Simulation summary

PBEsol+DMFT predicts that orthorhombic V4NiGa (#65) has a Sommerfeld constant of 12.660 mJ/(mol K²).